First-principles data

formula; symmetry; theory; result
α-dicalcium diphosphate; -; r2SCAN+SOC; "energy separation of the spin-split valence bands 0.00 meV; spin-splitting parameter α of the valence band 0.00 eV Å; conduction-band spin splitting Δc 0.00 meV; coefficient α of the linear-in-k spin splitting in the conduction band 0.00 eV Å"
C₃₈H₃₀Ge₂O₂Pt; P-1, triclinic; r2SCAN+SOC; "energy separation of the spin-split valence bands 0.00 meV; spin-splitting parameter α of the valence band 0.00 eV Å; conduction-band spin splitting Δc 0.00 meV; coefficient α of the linear-in-k spin splitting in the conduction band 0.00 eV Å"
C₂O₅F₂; P4₁2₁2, tetragonal; r2SCAN+SOC; "energy separation of the spin-split valence bands 0.00 meV; conduction-band spin splitting Δc 0.00 meV"
C15H10O6Zn; P2/c; r2SCAN+SOC; "energy separation of the spin-split valence bands 0.00 meV; spin-splitting parameter α of the valence band 0.00 eV Å; conduction-band spin splitting Δc 0.00 meV; coefficient α of the linear-in-k spin splitting in the conduction band 0.00 eV Å"
BaHf(AsO4)2; P-3; r2SCAN+SOC; "energy separation of the spin-split valence bands 0.00 meV; spin-splitting parameter α of the valence band 0.00 eV Å; conduction-band spin splitting Δc 0.00 meV; coefficient α of the linear-in-k spin splitting in the conduction band 0.00 eV Å"
TlPb2LaBr8; P2/m; r2SCAN+SOC; "energy separation of the spin-split valence bands 0.00 meV; spin-splitting parameter α of the valence band 0.00 eV Å; conduction-band spin splitting Δc 0.00 meV; coefficient α of the linear-in-k spin splitting in the conduction band 0.00 eV Å"
C8H16Cu4I4S4; P4/n; r2SCAN+SOC; "energy separation of the spin-split valence bands 0.00 meV; spin-splitting parameter α of the valence band 0.00 eV Å; conduction-band spin splitting Δc 0.00 meV; coefficient α of the linear-in-k spin splitting in the conduction band 0.00 eV Å"
C₆H₁₈O₈P₂Zn; C2/c, monoclinic; r2SCAN+SOC; "energy separation of the spin-split valence bands 0.00 meV; spin-splitting parameter α of the valence band 0.00 eV Å; conduction-band spin splitting Δc 0.00 meV; coefficient α of the linear-in-k spin splitting in the conduction band 0.00 eV Å"
TlBr₂; I4₁/a, tetragonal; r2SCAN+SOC; "energy separation of the spin-split valence bands 0.00 meV; spin-splitting parameter α of the valence band 0.00 eV Å; conduction-band spin splitting Δc 0.00 meV; coefficient α of the linear-in-k spin splitting in the conduction band 0.00 eV Å"
C₂₄H₃₀N₈O₆S₂; P-1, triclinic; r2SCAN+SOC; "energy separation of the spin-split valence bands 0.00 meV; spin-splitting parameter α of the valence band 0.00 eV Å; conduction-band spin splitting Δc 0.00 meV; coefficient α of the linear-in-k spin splitting in the conduction band 0.00 eV Å"
BaLu₂O₄; Pnma, orthorhombic; r2SCAN+SOC; "energy separation of the spin-split valence bands 0.00 meV; spin-splitting parameter α of the valence band 0.00 eV Å; conduction-band spin splitting Δc 0.00 meV; coefficient α of the linear-in-k spin splitting in the conduction band 0.00 eV Å"
Cs₄H₂S; I-42d, tetragonal; r2SCAN+SOC; "energy separation of the spin-split valence bands 0.00 meV; conduction-band spin splitting Δc 0.00 meV"
C₆H₅Cl₂NaO₄S; P2₁/c, monoclinic; r2SCAN+SOC; "energy separation of the spin-split valence bands 0.00 meV; spin-splitting parameter α of the valence band 0.00 eV Å; conduction-band spin splitting Δc 0.00 meV; coefficient α of the linear-in-k spin splitting in the conduction band 0.00 eV Å"
C₁₂H₁₈AgN₅O₃S; Pmn2₁, orthorhombic; r2SCAN+SOC; "energy separation of the spin-split valence bands 0.00 meV; conduction-band spin splitting Δc 0.00 meV"
monoclinic dibarium titanate; -; r2SCAN+SOC; "energy separation of the spin-split valence bands 0.00 meV; spin-splitting parameter α of the valence band 0.00 eV Å; conduction-band spin splitting Δc 0.00 meV; coefficient α of the linear-in-k spin splitting in the conduction band 0.00 eV Å"
Rb₂ZnSe₂; Ibam, orthorhombic; r2SCAN+SOC; "energy separation of the spin-split valence bands 0.00 meV; spin-splitting parameter α of the valence band 0.00 eV Å; conduction-band spin splitting Δc 0.00 meV; coefficient α of the linear-in-k spin splitting in the conduction band 0.00 eV Å"
C24H34N2O10; P-1; r2SCAN+SOC; "energy separation of the spin-split valence bands 0.00 meV; spin-splitting parameter α of the valence band 0.00 eV Å; conduction-band spin splitting Δc 0.00 meV; coefficient α of the linear-in-k spin splitting in the conduction band 0.00 eV Å"
Cs3BiCl6; C2/c; r2SCAN+SOC; "energy separation of the spin-split valence bands 0.00 meV; spin-splitting parameter α of the valence band 0.00 eV Å; conduction-band spin splitting Δc 0.00 meV; coefficient α of the linear-in-k spin splitting in the conduction band 0.00 eV Å"
C₁₁H₉N₅OS; P-1, triclinic; r2SCAN+SOC; "energy separation of the spin-split valence bands 0.00 meV; spin-splitting parameter α of the valence band 0.00 eV Å; conduction-band spin splitting Δc 0.00 meV; coefficient α of the linear-in-k spin splitting in the conduction band 0.00 eV Å"
HgAl₂Cl₈; C2/c, monoclinic; r2SCAN+SOC; "energy separation of the spin-split valence bands 0.00 meV; spin-splitting parameter α of the valence band 0.00 eV Å; conduction-band spin splitting Δc 0.00 meV; coefficient α of the linear-in-k spin splitting in the conduction band 0.00 eV Å"
TlHgI; P4/nmm, tetragonal; r2SCAN+SOC; "energy separation of the spin-split valence bands 0.00 meV; spin-splitting parameter α of the valence band 0.00 eV Å; conduction-band spin splitting Δc 0.00 meV; coefficient α of the linear-in-k spin splitting in the conduction band 0.00 eV Å"
Li₄CaBi₂; R-3m, rhombohedral; r2SCAN+SOC; "energy separation of the spin-split valence bands 0.00 meV; spin-splitting parameter α of the valence band 0.00 eV Å; conduction-band spin splitting Δc 0.00 meV; coefficient α of the linear-in-k spin splitting in the conduction band 0.00 eV Å"
CaLaAuTe₃; Cmcm, orthorhombic; r2SCAN+SOC; "energy separation of the spin-split valence bands 0.00 meV; spin-splitting parameter α of the valence band 0.00 eV Å; conduction-band spin splitting Δc 0.00 meV; coefficient α of the linear-in-k spin splitting in the conduction band 0.00 eV Å"
Rb₂Na₃IO₆; C2/m, monoclinic; r2SCAN+SOC; "energy separation of the spin-split valence bands 0.00 meV; spin-splitting parameter α of the valence band 0.00 eV Å; conduction-band spin splitting Δc 0.00 meV; coefficient α of the linear-in-k spin splitting in the conduction band 0.00 eV Å"
C₃₂H₂₆O₂; P-1, triclinic; r2SCAN+SOC; "energy separation of the spin-split valence bands 0.00 meV; spin-splitting parameter α of the valence band 0.00 eV Å; conduction-band spin splitting Δc 0.00 meV; coefficient α of the linear-in-k spin splitting in the conduction band 0.00 eV Å"
NaY(IO₃)₄; Cc, monoclinic; r2SCAN+SOC; "energy separation of the spin-split valence bands 9 meV; conduction-band spin splitting Δc 17 meV; coefficient α of the linear-in-k spin splitting in the conduction band 0.17 eV Å"
Li₄VO₄F; Cc, monoclinic; r2SCAN+SOC; "energy separation of the spin-split valence bands 0.00 meV; conduction-band spin splitting Δc 0.00 meV"
La₂H₂TeS; P-3m1, trigonal; r2SCAN+SOC; "energy separation of the spin-split valence bands 0.00 meV; spin-splitting parameter α of the valence band 0.00 eV Å; conduction-band spin splitting Δc 0.00 meV; coefficient α of the linear-in-k spin splitting in the conduction band 0.00 eV Å"
CsTlSO₄; Cmcm, orthorhombic; r2SCAN+SOC; "energy separation of the spin-split valence bands 0.00 meV; spin-splitting parameter α of the valence band 0.00 eV Å; conduction-band spin splitting Δc 0.00 meV; coefficient α of the linear-in-k spin splitting in the conduction band 0.00 eV Å"
Rb₂CuHCl₆; I4/mmm, tetragonal; r2SCAN+SOC; "energy separation of the spin-split valence bands 0.00 meV; spin-splitting parameter α of the valence band 0.00 eV Å; conduction-band spin splitting Δc 0.00 meV; coefficient α of the linear-in-k spin splitting in the conduction band 0.00 eV Å"
C₁₂H₁₄Cl₂; P2₁/c, monoclinic; r2SCAN+SOC; "energy separation of the spin-split valence bands 0.00 meV; spin-splitting parameter α of the valence band 0.00 eV Å; conduction-band spin splitting Δc 0.00 meV; coefficient α of the linear-in-k spin splitting in the conduction band 0.00 eV Å"
Na2SnO3; C2/c; r2SCAN+SOC; "energy separation of the spin-split valence bands 0.00 meV; spin-splitting parameter α of the valence band 0.00 eV Å; conduction-band spin splitting Δc 0.00 meV; coefficient α of the linear-in-k spin splitting in the conduction band 0.00 eV Å"